3R-WS$_{2}$ (space group R3m), atomically thin sheet, 2 layers by LDA (remark: doubtful) -> surface electron affinity 4.12 eV
YSc$_{2}$In$_{2}$N$_{5}$(010) (space group Imm2), 6.9 Å film by LDA -> surface electron affinity 3.38 eV
HfZrS$_{2}$Se$_{2}$ (space group C2/m), atomically thin sheet, 1 layer by HSE06@PBE -> surface electron affinity 4.89 eV
Te$_{2}$GeO$_{6}$(010) (space group P2$_{1}$/c), 13.8 Å film by r2SCAN -> surface electron affinity 4.06 eV
LiSi$_{2}$N$_{3}$, (110)-oriented slab, about 9 Å thick (on the ordered crystal's own axes), with Ag for the outermost Li by PBE0@PBE -> electron affinity 2.08 eV
fluorite CdF2 (space group Fm-3m), (111) surface, 19.0 Å film by PBE -> surface electron affinity 5.25 eV [measured: CdF2 (fluorite, Fm-3m): surface electron affinity = 4 eV (single crystal, photoemission yield)]
SnPb$_{2}$Se$_{2}$Te(100) (space group Immm), 4.3 Å film by PBEsol -> surface electron affinity 3.58 eV
SnSiCS, atomically thin sheet, two layers, turned 180°, Sn over Sn by LDA (remark: doubtful) -> electron affinity 3.73 eV